At the r²SCAN level, hexagonal LaMnNi3Al intermetallic (P-6m2, No. 187) shows a spectral reflectance R(λ) at 450 nm of 50 %, a spectral reflectance R(λ) at 550 nm of 52 %, a spectral reflectance R(λ) at 633 nm of 56 % and a spectral reflectance R(λ) at 650 nm of 56 %.
At the r²SCAN level, trigonal Hf8C3N3S2 (P-3m1, No. 164) shows a bandwidth of hyperbolic dispersion of 0.00 eV and an average interband dielectric loss factor ε″ over the 800–2500 nm band of 43.
At the r2SCAN+rVV10 level, rhombohedral RbHoTe2 (rubidium holmium telluride) (R-3m, No. 166) shows a m*_DOS (electrons) of 1.3 m0, a conduction-band effective DOS at room temperature of 3.8e+19 per cm³, an E_CB2 − E_CB1 of 1.91 eV, an effective mass of holes of 0.51 m0, a hole density-of-states effective mass of 1.1 m0 and a 300 K effective density of valence-band states N_V of 2.7e+19 per cm³.
According to r2SCAN with HSE06 band edges, the point defect Vac_Cr in triclinic Sr2CrN3 (strontium chromium nitride) (P-1, No. 2) (growth conditions giving the lowest defect formation energy) has a defect formation energy at mid-gap of 3.59 eV.
At the the Bethe-Salpeter equation (on r2SCAN's bands) level, monoclinic Tl2Ca3I8 (thallium calcium iodide) (C2/m, No. 12) shows an E_b^BSE (lowest singlet exciton) of 0.686 eV, an E(S_1) − E(T_1) of 349.1 meV, a polarization-maximized oscillator strength of the lowest bright excitonic transition of 3.85 per nm³, a total oscillator strength density of the lowest-lying bright exciton of 1.28 per nm³, an energy difference ΔE between the first non-dark singlet state and the lowest singlet state of 0.000 meV and an energy separation from S_1 to the first bright excitonic state of 0.000 meV.
According to r²SCAN, monoclinic HfTa4Mo intermetallic (C2/m, No. 12) has an average net Bader charge per Hf atom of 0.87 e, an average net Bader charge per Ta atom of -0.05 e and an average net Bader charge per Mo atom of -0.68 e.
According to r²SCAN, TaSi (Immm) has a ΔE for the lowest-energy site swap of two unlike atoms of 4.83 eV.
At the r²SCAN level, monoclinic CaNiSn2 intermetallic (P2_1/m, No. 11) shows a DOS at the Fermi level of 0.42 per eV per atom.